First-principles data

According to HSE06, Ca2H4Pd [I4/mmm] has a calculated smallest direct gap of 1.342 eV.
At the PET-MAD-S 1.6 (machine-learned potential) level, Rb2Cs2Zn4AsP3 [Cm] shows a volume of 27.6 Å³/atom.